DFT results

triclinic Li2CaRuCl8 (space group P-1) by r²SCAN+rVV10 -> size of the Ca NMR quadrupolar coupling CQ 3.07 MHz, frequency of the uppermost Ca NQR line 0.630 MHz, electric field gradient Vzz at Ru 15.3 ×10²¹ V/m², EFG asymmetry (Ru) 0.49, size of the Ru NMR quadrupolar coupling CQ 170 MHz, frequency of the uppermost Ru NQR line 48.9 MHz
tetragonal MgGa2SnN4 (space group I-42m) by r2SCAN meta-GGA -> size of the N NMR quadrupolar coupling CQ 2.20 MHz, frequency of the uppermost N NQR line 1.81 MHz
monoclinic GaPO2S2 (space group C2) by r2SCAN meta-GGA -> size of the S NMR quadrupolar coupling CQ 27.9 MHz, frequency of the uppermost S NQR line 16.0 MHz
tetragonal Ba4PdAu (space group P4/mmm) by r2SCAN meta-GGA -> size of the Pd NMR quadrupolar coupling CQ 13.8 MHz, frequency of the uppermost Pd NQR line 4.13 MHz
NiCo2Te4 (space group C2/m) by r2SCAN meta-GGA -> size of the Co NMR quadrupolar coupling CQ 11.8 MHz, frequency of the uppermost Co NQR line 2.52 MHz
tetragonal RuOF (space group P4_2/m) by r2SCAN meta-GGA -> size of the O NMR quadrupolar coupling CQ 4.47 MHz, frequency of the uppermost O NQR line 1.34 MHz, electric field gradient Vzz at F -9.70 ×10²¹ V/m², EFG asymmetry (F) 0.85
rhombohedral Ti2Cr3Si (space group R-3m) by r2SCAN meta-GGA -> size of the Cr NMR quadrupolar coupling CQ 10.6 MHz, frequency of the uppermost Cr NQR line 5.42 MHz, electric field gradient Vzz at Si -3.25 ×10²¹ V/m², EFG asymmetry (Si) 0.00
triclinic Rb2In2B2P4O16(OH)2 (space group P-1) by r2SCAN meta-GGA -> size of the In NMR quadrupolar coupling CQ 42.5 MHz, frequency of the uppermost In NQR line 6.86 MHz, electric field gradient Vzz at H 3.98 ×10²¹ V/m², EFG asymmetry (H) 0.13, size of the H NMR quadrupolar coupling CQ 0.275 MHz, frequency of the uppermost H NQR line 0.215 MHz
hexagonal ScNbSnC (space group P6_3mc) by r2SCAN meta-GGA -> size of the Nb NMR quadrupolar coupling CQ 9.76 MHz, frequency of the uppermost Nb NQR line 1.63 MHz, electric field gradient Vzz at Sn -30.9 ×10²¹ V/m², EFG asymmetry (Sn) 0.00, electric field gradient Vzz at C -0.05 ×10²¹ V/m², EFG asymmetry (C) 0.00
orthorhombic Rb2KAgCl4 (space group Cmcm) by r²SCAN+rVV10 -> size of the K NMR quadrupolar coupling CQ 1.39 MHz, frequency of the uppermost K NQR line 0.700 MHz, electric field gradient Vzz at Ag -2.52 ×10²¹ V/m², EFG asymmetry (Ag) 0.40
tetragonal SrV2F12 (space group P-4m2) by r²SCAN+rVV10 -> size of the V NMR quadrupolar coupling CQ 1.99 MHz, frequency of the uppermost V NQR line 0.382 MHz
delafossite CuCrO2 by r²SCAN+U -> size of the Cr NMR quadrupolar coupling CQ 5.36 MHz, frequency of the uppermost Cr NQR line 2.72 MHz, electric field gradient Vzz at O 2.71 ×10²¹ V/m², EFG asymmetry (O) 0.07, size of the O NMR quadrupolar coupling CQ 1.67 MHz, frequency of the uppermost O NQR line 0.502 MHz
cubic Rb2CoF6 (space group Fm-3m) by r²SCAN+U -> size of the Co NMR quadrupolar coupling CQ 149 MHz, frequency of the uppermost Co NQR line 31.9 MHz, electric field gradient Vzz at F 17.8 ×10²¹ V/m², EFG asymmetry (F) 0.15
tetragonal Sc2Ga2Sn (space group P4/mbm) by r2SCAN meta-GGA -> size of the Ga NMR quadrupolar coupling CQ 28.3 MHz, frequency of the uppermost Ga NQR line 15.5 MHz, electric field gradient Vzz at Sn -9.26 ×10²¹ V/m², EFG asymmetry (Sn) 0.00
triclinic C13H14ClNO7S (space group P-1) by r²SCAN+rVV10 -> size of the S NMR quadrupolar coupling CQ 7.77 MHz, frequency of the uppermost S NQR line 3.92 MHz, electric field gradient Vzz at Cl 34.7 ×10²¹ V/m², EFG asymmetry (Cl) 0.12, size of the Cl NMR quadrupolar coupling CQ 68.6 MHz, frequency of the uppermost Cl NQR line 34.4 MHz
MgNiSi2O6 (space group C2/c) by r²SCAN+U -> size of the Ni NMR quadrupolar coupling CQ 5.82 MHz, frequency of the uppermost Ni NQR line 2.94 MHz, electric field gradient Vzz at Si -4.11 ×10²¹ V/m², EFG asymmetry (Si) 0.37